DFT results

According to DFT (r2SCAN), FePd5Zn4 [P4/mmm] has an unscreened plasma frequency of 5.99 eV, an rms band velocity at the Fermi level of 7.89 ×10⁵ m/s, a resistivity–mean free path product (ρλ) of 13.1 ×10⁻¹⁶ Ω m², an ωp,min of 5.46 eV, a maximum Drude plasma frequency of 6.91 eV and a resistivity × MFP along the best axis of 11.5 ×10⁻¹⁶ Ω m².

At the DFT (r2SCAN) level, Zr4C3N [Pm-3m] shows an unscreened plasma frequency of 4.70 eV, an rms band velocity at the Fermi level of 7.70 ×10⁵ m/s and a resistivity–mean free path product (ρλ) of 17.3 ×10⁻¹⁶ Ω m².